Calculations on hetaerolite (zinc manganite) with a study of an altermagnet's splitting in HSE06 (with r2SCAN+U's k-mesh correction) (remark: from a coarse k-mesh) yield a HSE06 mean altermagnetic band splitting of 0.079 eV. Calculations on Ti3Tc2O10 in I41md, No. 109 with DFT-HSE06 yield a HSE06 mean altermagnetic band splitting of 0.036 eV. Calculations on MnRhO4 in I41md, No. 109 with a study of an altermagnet's splitting in HSE06 (with r2SCAN's k-mesh correction) (remark: from a coarse k-mesh) yield a HSE06 mean altermagnetic band splitting of 0.053 eV.